DFT results

SrSnS2 in Cm / GGA-PBEsol / ΔEf: -1.3 eV atom⁻¹
C8H5ClO3 in P2_1/c / r2SCAN+rVV10 / ΔEf: -0.3 eV atom⁻¹
Y2Pd3AuGe4 in P-4m2 / r²SCAN / ΔEf: -0.7 eV atom⁻¹
Cs3SrPu2Cl9 in P-3m1 / r2SCAN+U / ΔEf: -2.4 eV atom⁻¹
ZnHfF6 in Fm-3m / r²SCAN / ΔEf: -3.5 eV atom⁻¹
Eu2O2(SO4) in C2/c / PBE+D3 / ΔEf: -2.4 eV atom⁻¹
Ca2Mn3FeC4 in C2 / PET-OMat-S (machine-learned potential) / ΔEf: -0.2 eV atom⁻¹
CaCu3Ga2Ta2O12 in Pn-3 / r²SCAN / ΔEf: -2.2 eV atom⁻¹
MgPb2SSe2 in P-3m1 / MS1 / ΔEf: -0.7 eV atom⁻¹
Hf2CoPt in Cmcm / r²SCAN / ΔEf: -0.8 eV atom⁻¹
TiVCSi in P-3m1 / rVV10 / ΔEf: -0.6 eV atom⁻¹
Bi14CrO24 in P1 / r²SCAN / ΔEf: -1.4 eV atom⁻¹